Computed values

- rhombohedral MgLa$_2$HfO$_6$ (R-3): SevenNet-l3i5 (machine-learned potential) volume of the unit cell (hexagonal axes) 399.7 Å³, number of atoms in the cell 30